First-principles data

Task: estimate the r2SCAN meta-GGA result for MgHfN2 (space group Pnma).
Answer: isochoric specific heat at 298 K 0.320 J/(g K)

Q: What does r2SCAN meta-GGA give for SrBiCuOSe2 (space group P21/m)?
A: The isochoric specific heat at 298 K is 0.262 J/(g K).

Task: estimate the r2SCAN+U result for NiCrF6 (space group R-3).
Answer: isochoric specific heat at 298 K 0.715 J/(g K)

Task: estimate the r2SCAN meta-GGA result for CaTi4(PO4)6 (space group R-3).
Answer: isochoric specific heat at 298 K 0.701 J/(g K)

Q: What does r2SCAN meta-GGA give for kappa-Ga2O3?
A: The isochoric specific heat at 298 K is 0.490 J/(g K).

Q: What does r2SCAN meta-GGA give for Sr2Bi2O2S3 (space group C2/m)?
A: The isochoric specific heat at 298 K is 0.283 J/(g K).

Q: What does r2SCAN meta-GGA give for Rb2CuCr4O14·2H2O (space group P-1)?
A: The isochoric specific heat at 298 K is 0.639 J/(g K).

Q: What does r2SCAN+rVV10 give for LaPdBi (space group F-43m)?
A: The isochoric specific heat at 298 K is 0.161 J/(g K).